First-principles data

We ran r²SCAN+rVV10 on Sn<sub>5</sub>Se<sub>7</sub> (C2/m, monoclinic) (at T = 300 K) and found that its phonon frequency below which 50% of the heat is carried for a grain size of 100 nm is 43 cm⁻¹ and its phonon frequency below which 90% of the heat is carried for a grain size of 100 nm is 103 cm⁻¹.

We ran r²SCAN+U on Mg<sub>3</sub>MnO<sub>8</sub>B<sub>2</sub> (C2/m, monoclinic) (at T = 600 K) and found that its median MFP of heat-carrying phonons is 14 nm, its median group velocity of heat-carrying phonons is 4.4 km s⁻¹ and its median lifetime of the phonons responsible for heat conduction is 3.0 ps.

We ran r²SCAN+rVV10 on La<sub>2</sub>GeBr<sub>2</sub> (P-3m1, trigonal) and found that its conduction-band density-of-states effective mass is 1.2 mₑ, its effective density of states at the conduction band edge at 300 K is 3.2e+19 per cm³, its energy of the next conduction band above the lowest one is 1.69 eV, its hole effective mass is 1.8 mₑ, its hole density-of-states effective mass is 5.6 mₑ and its effective DOS N<sub>v</sub> (T = 300 K) is 3.3e+20 per cm³.

When MgAgAs-type PtErSb is calculated with DFT (r2SCAN), the elastic constant C<sub>11</sub> is 183 GPa, the elastic constant C<sub>12</sub> is 78.0 GPa and the elastic constant C<sub>44</sub> is 58.3 GPa.

When the (100) surface of Pt5B2 (C2/c) is calculated with r²SCAN+rVV10, the surface energy σ is 1.9 J m-2.

We ran r²SCAN+rVV10 on amorphous hafnium aluminum oxide (Al/(Hf+Al) = 0.24) (remark: a learned potential made the glass; this method failed its lab check; its conductivities tend to be low) and found that its harmonic (Allen-Feldman) thermal conductivity at 100 K is 0.380 W/mK, its harmonic (Allen-Feldman) thermal conductivity at 150 K is 0.538 W/mK, its harmonic (Allen-Feldman) thermal conductivity at 200 K is 0.664 W/mK, its harmonic (Allen-Feldman) thermal conductivity at 250 K is 0.759 W/mK, its harmonic (Allen-Feldman) thermal conductivity at 400 K is 0.917 W/mK and its harmonic (Allen-Feldman) thermal conductivity at 500 K is 0.967 W/mK.

We ran r²SCAN+rVV10 on Na3SbSe3 (P213) and found that its per-axis rms displacement of Na atoms from equilibrium at 0 K is 0.078 Å, its per-axis rms displacement of Sb atoms from equilibrium at 0 K is 0.043 Å and its per-axis rms displacement of Se atoms from equilibrium at 0 K is 0.051 Å.

We ran DFT (r2SCAN) on CoMnHf (Imma, orthorhombic) and found that its elastic constant C<sub>44</sub> is 97.3 GPa, its elastic constant C<sub>55</sub> is 105 GPa and its elastic constant C<sub>66</sub> is 78.8 GPa.

When perovskite GaLuO<sub>3</sub> (Pnma, orthorhombic) is calculated with hybrid DFT (HSE06), the calculated E<sub>gap</sub> is 5.7 eV.

We ran DFT (r2SCAN) on amorphous Zr70Si16Ta14 (remark: a learned potential made the glass; this method failed its lab check) and found that its total thermal conductivity λ at T = 100 K is 1.84 W/mK, its total thermal conductivity λ at T = 150 K is 2.61 W/mK, its total thermal conductivity λ at T = 200 K is 3.35 W/mK, its total thermal conductivity λ at T = 250 K is 4.09 W/mK, its total thermal conductivity λ at T = 400 K is 6.30 W/mK and its total thermal conductivity λ at T = 500 K is 7.80 W/mK.

When SnSr<sub>2</sub>SbP (P2<sub>1</sub>/m, monoclinic) is calculated with r²SCAN + spin-orbit coupling (remark: The undoped crystal's own electrons and holes change the coefficient by 10 μV/K or more up to 10¹⁸ per cm³ at 600 K and up to 10¹⁹ at 900 K, and the second set's often at heavier doping and lower temperature too. Those values, of which some even have their sign reversed, hang on the gap, and on giving electrons and holes the same relaxation time. r2SCAN usually makes a gap too narrow. HSE06 gives these bands a gap of 0.83 eV), the undoped electrical conductivity over relaxation time along the best-conducting direction at 600 K is 0.032 ×10¹⁸ per Ω m s, the undoped electrical conductivity over relaxation time along the best-conducting direction at 900 K is 0.41 ×10¹⁸ per Ω m s, the second-largest eigenvalue of the σ/τ tensor at zero doping and 600 K is 0.011 ×10¹⁸ per Ω m s, the second-largest eigenvalue of the σ/τ tensor at zero doping and 900 K is 0.13 ×10¹⁸ per Ω m s, the smallest eigenvalue of the σ/τ tensor at zero doping and 600 K is 0.0047 ×10¹⁸ per Ω m s and the smallest eigenvalue of the σ/τ tensor at zero doping and 900 K is 0.060 ×10¹⁸ per Ω m s.

We ran DFT (r2SCAN) on MgSc<sub>5</sub>P<sub>6</sub> (C2/m, monoclinic) and found that its spectral position of the reflectivity minimum is 510 nm and its reflectance R(λ<sub>dip</sub>) is 34 %.

We ran DFT (r2SCAN) on ZnCu<sub>2</sub>SiTe<sub>3</sub>S (Cm, monoclinic) and found that its elastic constant C<sub>46</sub> is -1.2 GPa.

When Nb13In3 (Amm2) is calculated with DFT (r2SCAN), the incompressibility is 157 GPa.

When BeMnSeTe (P3m1, trigonal) is calculated with DFT (r2SCAN), the largest on-site spin moment is 4.427 μ_B.

When substitutional Na on the Mg site next to substitutional Na on the Mg site in rock-salt MgO is calculated with hybrid DFT (HSE06), the pairing energy for Fermi level at the valence band maximum (> 0 is attractive) is 0.59 eV, the pairing energy for Fermi level in the middle of the gap (> 0 is attractive) is -0.41 eV, the pairing energy for Fermi level at the conduction band minimum (> 0 is attractive) is -0.41 eV and the pairing energy for neutral pair from neutral constituents (> 0 is attractive) is 0.59 eV.

We ran DFT (r2SCAN) on Al<sub>2</sub>VO<sub>7</sub>H<sub>3</sub> (C2/m, monoclinic) and found that its average partial charge on aluminum by Bader partitioning is 2.60 e, its average partial charge on vanadium by Bader partitioning is 2.33 e, its average partial charge on oxygen by Bader partitioning is -1.34 e and its average partial charge on hydrogen by Bader partitioning is 0.63 e.

When ordered GaAs<sub>0.875</sub>P<sub>0.125</sub> (F-43m, cubic) is calculated with DFT (r2SCAN), the average partial charge on gallium by Bader partitioning is 0.78 e, the average partial charge on arsenic by Bader partitioning is -0.77 e and the average partial charge on phosphorus by Bader partitioning is -0.89 e.

We ran PBE0 on substitutional La on the Hf site next to substitutional La on the Hf site in ordered Hf<sub>0.5</sub>Zr<sub>0.5</sub>O<sub>2</sub> (Pc, monoclinic) (modeled as an ordered alloy) (remark: the host may rearrange around La_Hf–La_Hf(0); La_Hf–La_Hf(-2) can rearrange into a lower defect; La_Hf–La_Hf can rearrange into a lower defect) and found that its (0/2-) transition level above the valence band is 1.51 eV.

We ran r²SCAN, Reuss's bound at 300 K on Mg3ZnSe4 (P-43m) and found that its Reuss bulk modulus K<sub>R</sub> at 300 K (r2SCAN) is 51.6 GPa.

When PdCu<sub>2</sub>K<sub>3</sub>F<sub>9</sub> (P4/mmm, tetragonal) is calculated with DFT (r2SCAN), the splitting between the top valence band and the next same-spin band is 0.00 eV.

When Y2MgRu2 (C2/c) is calculated with DFT (r2SCAN), the local magnetic moment on Ru is 0.38 μ_B.

When AgZnTe2 (I-42d) (+3% uniaxial strain along [110]) is calculated with PET-OMat-S (machine-learned potential), the average volume per atom is 31 Å^3/atom.

When Sb on Ti's site in ScTiSbO6 (P-31c) is calculated with r²SCAN with HSE06 band edges (remark: further charges may be stable), the number of unpaired electrons in the +1 charge state is 0.00 and the number of unpaired electrons in the 0 charge state is 1.

We ran r²SCAN shifted to the HSE06 gap on GaNiTa (F-43m, cubic) and found that its α<sub>direct</sub> at λ = 589 nm is 57 per μm and its theoretical maximum power conversion efficiency of a 0.5 μm thick solar cell from direct absorption is 12.6 %.

When Pd<sub>2</sub>Mg<sub>2</sub>Sr (I4/mmm, tetragonal) is calculated with DFT (r2SCAN), the n(Pd 4d) per atom summed over filled states is 9.7 and the occupied Pd 4d band center relative to the Fermi level is -3.00 eV.

We ran DFT (r2SCAN) on AuPtPdHf (I-4m2, tetragonal) and found that its absorption cross section per unit volume of a small sphere in water from 400 to 700 nm is 9.7 μm²/μm³ and its absorption cross section per unit volume of a small sphere in water from 700 to 1350 nm is 4.3 μm²/μm³.

When Nb<sub>2</sub>BaF<sub>11</sub> (Ibam, orthorhombic) is calculated with DFT (r2SCAN), the DOS(E<sub>F</sub>) is 0.091 per eV per atom.

We ran PET-OMAD-S (machine-learned potential) on ordered Hg<sub>0.5</sub>Cd<sub>0.5</sub>Se (P3m1, trigonal) and found that its average volume per atom is 28 Å^3/atom.

We ran DFT (r2SCAN) on La2Co2Ge (C2/c) and found that its n(La 5d) per atom summed over filled states is 2.3, its occupied La 5d band center relative to the Fermi level is -2.19 eV, its n(La 4f) per atom summed over filled states is 0.2, its occupied La 4f band center relative to the Fermi level is -1.43 eV, its n(Co 3d) per atom summed over filled states is 7.8 and its occupied Co 3d band center relative to the Fermi level is -1.84 eV.

When Al<sub>2</sub>CuNiLa (P4/nmm, tetragonal) is calculated with DFT (r2SCAN), the DOS(E<sub>F</sub>) is 0.84 per eV per atom.

When AlY<sub>2</sub>Mg (Fm-3m, cubic) is calculated with DFT (r2SCAN) (remark: without LO-TO splitting), the maximum zone-center phonon frequency (no LO-TO splitting) is 241 cm⁻¹.